Calculated properties

formula  symmetry  method  calculated energy band gap [eV]
CaCoTa2N4  Cmcm  HSE  0.16